Simulation summary

orthorhombic V2Ni in Fmmm, (010) in-plane biaxial strain of +1% by MEAM (force field) (remark: doubtful: it relaxed to a cell whose proportions differ from the given one's by over 8%) -> lowest optical phonon frequency at Γ (imaginary shown as negative) 114.3 1/cm
trigonal In2Al4P3As3 in P3m1 by HSE06 -> lowest optical phonon frequency at Γ (imaginary shown as negative) 38.51 1/cm
tetragonal ordered Ge0.25Si0.75 in I-42d, -1.5% [100] uniaxial strain by r2SCAN -> lowest optical phonon frequency at Γ (imaginary shown as negative) 122.2 1/cm
triclinic K3ZnF6 in P-1 by r2SCAN -> lowest optical phonon frequency at Γ (imaginary shown as negative) 49.28 1/cm
tetragonal AgCuAl2Te4 in I-42m by PET-OMAD-S (machine-learned potential) -> lowest optical phonon frequency at Γ (imaginary shown as negative) 42.74 1/cm
cubic NaYOsH6 in F-43m by PBEsol -> lowest optical phonon frequency at Γ (imaginary shown as negative) 159.1 1/cm, ε_∞ (isotropic average) 5.412, long-wavelength refractive index n_∞ averaged over polarisation directions 2.326, signed birefringence (n_ε − n_ω) 0.000
Nb2CoNi2Si4 in P3m1 by PET-OMat-S (machine-learned potential) -> lowest optical phonon frequency at Γ (imaginary shown as negative) 87.30 1/cm
WSSe in P-6m2 by rVV10 -> lowest optical phonon frequency at Γ (imaginary shown as negative) 22.59 1/cm